When CaCu₂SiS₄ (I4̄2m, no. 121) is calculated with LDA, the lowest optical phonon at the zone centre (negative if imaginary) is 53.57 cm⁻¹.
When Rb3Rh9In3Sn8 (P-6m2) is calculated with r2SCAN+rVV10, the density is 7.14 g/cm³, the energy above competing phases is 68 meV/atom, the cohesive energy is 4.34 eV/atom and the states at Fermi level is 0.83 per eV per atom.
When NaLuP₂S₆ (P1̄, no. 2) is calculated with r²SCAN, the energy of formation is -1.05 eV/atom.
We ran HSE06 on zinc-blende GaAs (F-43m) and found that its energy of formation is -0.45 eV/atom. Experimentally, it has a formation enthalpy of -74 kJ/mol (zincblende).